According to r2SCAN, Ag5 Ca2 F12 (space group P1̄) has an average electron effective mass of 12.00 mₑ. At the r2SCAN+U level, Ni3V2O8 (space group Cmce) shows an average electron effective mass of 6.30 mₑ. At the r2SCAN level, Ca2 Cd3 O5 (space group C2/m) shows an average electron effective mass of 0.27 mₑ. At the r2SCAN level, Sn2(SO4)3 (space group P-1) shows an average electron effective mass of 2.70 mₑ. At the r2SCAN level, B6 Ba2 F1 Na3 O12 (space group P6₃/m) shows an average electron effective mass of 0.54 mₑ. At the r2SCAN level, LuB6O9(OH)3 (space group R3c) shows an average electron effective mass of 0.71 mₑ. According to AK13, KTl2TaO4 (space group Cm) has an average electron effective mass of 1.08 mₑ. At the PBEsol level, Cd1 S1 Se2 Zn2 (space group Cm) shows an average electron effective mass of 0.10 mₑ. According to LDA, C₆H₈B₂O₄ (space group P1̄) (under biaxial strain of +2.4% in the (010) plane) has an average electron effective mass of 1.63 mₑ. According to r2SCAN, Ag2MoO5 (space group C2/c) has an average electron effective mass of 5.30 mₑ. At the r2SCAN+rVV10 level, Cd1 Cl2 Cs2 F2 (space group I4/mmm) shows an average electron effective mass of 0.49 mₑ. At the PBEsol level, KNaTeBrCl5 (space group P1) (remark: doubtful) shows an average electron effective mass of 1.46 mₑ.